Simulation summary

- K8HBr3Cl4 (R-3m): r2SCAN+rVV10 distance to the convex hull 18 meV/atom, crystal binding energy relative to isolated atoms 3.12 eV atom⁻¹, ρ 2.29 g/cm³
- Y6CoS4 (yttrium cobalt sulfide) (Cmcm): r²SCAN V_zz at the Co nucleus -4.03 ×10²¹ V/m², EFG asymmetry parameter η at the Co site 0.30, Co quadrupolar coupling constant C_Q (absolute value) 41.0 MHz, frequency of the uppermost Co NQR line 8.70 MHz
- La6Ru3Au intermetallic (P2_1/m): r²SCAN La 5d PDOS at E_F (states/eV/La atom) 0.66, La 4f PDOS at E_F (states/eV/La atom) 0.054, Ru 4d PDOS at E_F (states/eV/Ru atom) 0.22, Au 5d PDOS at E_F (states/eV/Au atom) 0.043
- MgPd4Sn2 intermetallic (R-3m): r²SCAN nearest-neighbour Pd–Sn distance 2.68 angstrom, nearest-neighbour Mg–Pd distance 2.73 angstrom
- GeS2 (P3_121), (0001) biaxial strain, ε = +0.75%: PBEsol total energy per atom referenced to zero strain 0.466 meV/atom, average in-plane stress (σ_xx + σ_yy)/2 (tensile > 0) 0.433 GPa
- Nb2MoCo intermetallic (P4/mmm), +3.6% strain applied along the [001] axis: r²SCAN lattice parameter a 3.166 angstrom, c-axis lattice parameter 6.374 angstrom, ρ 8.854 g/cm³, mean nearest-neighbour distance 2.742 angstrom, shortest Mo–neighbor distance in the first coordination shell 2.760 angstrom, first-shell Mo bond distance (max.) 3.187 angstrom
- NdS2 (neodymium sulfide) (P4/nmm): r²SCAN DOS at E_F 0.15 per eV per atom
- Ga2TiO5 (gallium titanium oxide) (C2/c), electrons in the conduction band: HSE06+SOC Seebeck coefficient at 900 K and a carrier concentration of 1e+18 cm⁻³ -722 uV/K, Seebeck coefficient at 900 K and a carrier concentration of 1e+19 cm⁻³ -524 uV/K, Seebeck coefficient at 900 K and a carrier concentration of 1e+20 cm⁻³ -326 uV/K, Seebeck coefficient at 900 K and a carrier concentration of 1e+21 cm⁻³ -131 uV/K
- FeCo3 intermetallic (P4/mmm): PBEsol DOS near E_F (about ±0.2 eV) 1.056 states/eV per atom, spin polarization P close to the Fermi level -72.33 %, maximum local spin moment 2.660 μ_B
- MgZn2F6 (magnesium zinc fluoride) (P-31m), positive charge carriers (holes): r2SCAN+SOC max. power factor/τ (T = 300 K) 19 ×10¹⁰ W/(m K² s), max. power factor/τ (T = 600 K) 30 ×10¹⁰ W/(m K² s), max. power factor/τ (T = 900 K) 33 ×10¹⁰ W/(m K² s)
- La2Cu7In3 (P2/m): r²SCAN nearest-neighbour spacing d(Cu–Cu) 2.51 angstrom, nearest-neighbour Cu–In distance 2.64 angstrom, nearest-neighbour La–Cu distance 2.95 angstrom
- Tl2Sc2ZrSe6 (thallium scandium zirconium selenide) (C2/m): r2SCAN+rVV10 electron effective mass along b 0.54 m₀, electron effective mass along a 0.75 m₀, effective mass of electrons along the ab-plane normal 4.3 m₀
- InGeSe (R-3m): vdW-DF3-opt2 calculated E_g (freestanding monolayer) 0.65 eV
- V5WMo2 (Pbam): r²SCAN ρλ along the worst axis 12.0 ×10⁻¹⁶ Ω m²
- GaF3 (gallium fluoride) (Cmcm), positive charge carriers (holes): HSE06+SOC (remark: The holes are so heavy that they may hop rather than move in bands, which the calculation assumes) Seebeck coefficient at 300 K and a carrier concentration of 1e+18 cm⁻³ 761 uV/K, Seebeck coefficient at 300 K and a carrier concentration of 1e+19 cm⁻³ 563 uV/K, Seebeck coefficient at 300 K and a carrier concentration of 1e+20 cm⁻³ 365 uV/K, Seebeck coefficient at 300 K and a carrier concentration of 1e+21 cm⁻³ 174 uV/K
- Rb2KMoF6 (rubidium potassium molybdenum fluoride) (Fm-3m): r2SCAN+U average Bader charge of Rb 0.92 e, average Bader charge of K 0.88 e, average Bader charge of Mo 2.14 e, average Bader charge of F -0.81 e